Computed values

r2SCAN+U+rVV10 gives PbMnIn2I6 in R3 a mean electron effective mass of 0.81 electron masses.